Calculated properties

## Li<sub>4</sub>Zn<sub>5</sub>Si<sub>3</sub> (Pmm2)
r2SCAN+rVV10 results
cell volume: 171.8 Å³
number of formula units Z: 1

## W<sub>2</sub>Al<sub>3</sub> (I4/mmm)
r2SCAN meta-GGA results
unit-cell volume (10 atoms): 153.2 Å³

## Th3Ir2AuGa3 (P-62m)
r2SCAN meta-GGA results
unit cell volume (9 atoms): 190.6 Å³

## HgCdS<sub>2</sub> (P3m1)
PET-OMat-S (machine-learned potential) results
volume of the unit cell: 106.4 Å³
number of formula units Z: 1